Calculated properties

[PBEsol+D3(BJ)] Li4SO3H4 (space group Pm): volume of the unit cell = 108.4 Å³, number of formula units Z = 1, volume per atom = 9.031 Å³
[PET-OMat-S (machine-learned potential)] MnPb (space group #198): unit-cell volume (Z = 4) = 171.1 Å³
[PBE+D3(BJ)] HfPtS4 (space group #10): unit cell volume = 118.8 Å³, number of formula units Z = 1
[AM05] Ti2GaN MAX phase: cell volume = 101.0 Å³, number of atoms in the cell = 8, volume per atom = 12.63 Å³
[r2SCAN meta-GGA] Ba4Ru3O10 (space group Cmce): conventional cell volume = 1005 Å³, number of formula units Z = 4
[r²SCAN+rVV10] LiCu3Se3 (space group #148): unit-cell volume (hexagonal axes) = 756.8 Å³, number of formula units Z = 6
[HSE06 hybrid DFT] KBaV2O6 (space group #225): cell volume V = 451.0 Å³, number of formula units Z = 4
[PET-OMAD-S (machine-learned potential)] PbSrTi2O6 (space group #123): unit cell volume (Z = 1) = 119.1 Å³
[DFT (PBE)] In2GaAlAs4 (space group #8): unit cell volume = 423.1 Å³, number of atoms in the cell = 16, volume per atom = 26.44 Å³
[r2SCAN meta-GGA] NbO(PO4) (space group #44): unit cell volume = 168.1 Å³, number of atoms in the cell = 14
[r²SCAN+rVV10] IrPdGeSi (space group Pmn21): unit cell volume = 119.9 Å³, number of formula units Z = 2, volume per atom = 14.98 Å³
[PET-OMat-S (machine-learned potential)] rhombohedral perovskite LaCrO3: cell volume V (hexagonal axes, Z = 6) = 366.7 Å³